Nb3Ni2 (I4/mmm)
functional: r2SCAN
mean atomic volume: 15.1 A^3/atom